Simulation summary

Q: What does r2SCAN+rVV10 give for the (10-17) facet of rhombohedral Sc2GeSe [R-3m]?
A: The work function is 4.3 eV.

Task: estimate the HISS result for a (10-11)-oriented film of yttrium disilicide (YSi2) (approx. thickness 8 Å, Ga instead of the outermost Si).
Answer: work function 4.2 eV

Task: estimate the DFT-r2SCAN result for the (001) facet of orthorhombic Ti3SiO [Cmcm] (outermost layer TiSi, subsurface Ti).
Answer: work function 4.0 eV

Q: What does r2SCAN+rVV10 give for the (10-10) facet of hexagonal BaPdSb (barium palladium antimonide) [P-6m2] (outermost layer half a plane of Ba, subsurface Sb)?
A: The work function is 2.7 eV.

Q: What does DFT-r2SCAN give for the (10-11) facet of hexagonal intermetallic CaScMg6 [P-6m2] (outermost layer ScMg, subsurface CaMg)?
A: The work function is 3.1 eV.

Task: estimate the rev-vdW-DF2 result for the (111) facet of cubic Mg6Ga2N (magnesium gallium nitride) [Fm-3m] (19.8-Å-thick slab).
Answer: work function 3.9 eV

Task: estimate the DFT-r2SCAN result for the (110) surface of Cr3Ir [Pm-3n] (ending in half a plane of Cr over Cr and Ir).
Answer: work function 4.0 eV

Task: estimate the r2SCAN+D3(BJ) result for the (010) facet of monoclinic Nb2TiC3 (niobium titanium carbide) [C2/m] (9.3-Å-thick slab).
Answer: work function 3.7 eV